First-principles data

## Y<sub>4</sub>Si<sub>3</sub> in I-43d, #220
r²SCAN results
H<sub>2</sub> uptake by weight in the first reaction step: 0.46 %

## Y<sub>3</sub>ZnIn<sub>2</sub> in P4/mmm, #123
r²SCAN results
H<sub>2</sub> uptake by weight in the first reaction step: 0.36 %